Computed values

Compound	Symmetry	Functional	Mean hole effective mass m_h* [m_e]
WN2	P6422	r2SCAN, without spin-orbit coupling, averaged at 300 K, over all directions	0.89